First-principles data

Formula  Space group  Case  Method  Result
monoclinic CaCrF5  C2/c, monoclinic  -  r²SCAN+U  energy above the hull (EAH) 7 meV atom⁻¹; ρ_calc 3.14 g/cm^3
monoclinic ordered La2Ga0.5Al0.5  C2/m, monoclinic  -  DFT (r2SCAN)  nearest-neighbour spacing d(La–La) 3.16 Å; La–Ga nearest-neighbor distance 3.26 Å; La–Al nearest-neighbor distance 3.30 Å
Cs3LiPa3Se8  R-3m  -  r²SCAN+rVV10  heat of formation -1.59 eV atom⁻¹
monoclinic Sr2V3O9  Cc, monoclinic  -  r²SCAN+U  ρ_calc 4.23 g/cm^3; energy above the convex hull of competing phases -6 meV atom⁻¹
monoclinic RuRh2Pt6  C2/m, monoclinic  -  DFT (r2SCAN)  electric field gradient Vzz at Ru 0.97 ×10²¹ V/m²; (Vxx − Vyy)/Vzz at the Ru site 0.94; absolute value of eQV_zz/h at the ruthenium nucleus 10.8 MHz; highest Ru NQR frequency 2.90 MHz; electric field gradient Vzz at Rh 1.38 ×10²¹ V/m²; (Vxx − Vyy)/Vzz at the Rh site 0.50
orthorhombic La2AuScTe5  Cmc21, orthorhombic  lanthanum vacancy (VLa), 4a site (0, 0.12, 0.38), most favorable growth conditions for the defect  r²SCAN+rVV10 with HSE06 band edges  E_form at the VBM (q = 0) 1.01 eV; E_form at the VBM (q = -1) 1.02 eV; E_form at the VBM (q = -2) 1.05 eV; E_form at the VBM (q = -3) 1.12 eV
Mo2Sb2O11  R-3m  -  hybrid DFT (HSE06)  calculated minimum direct band gap 3.85 eV; calculated E_gap with SO coupling 3.86 eV; calculated SOC-corrected minimum direct gap 3.86 eV
Ni3VTe2S2  Cmm2  -  DFT (r2SCAN)  absolute local spin moment on Ni including SOC 0.43 μB; absolute local spin moment on V including SOC 0.25 μB; total spin magnetic moment with spin-orbit coupling 1.94 μB per formula unit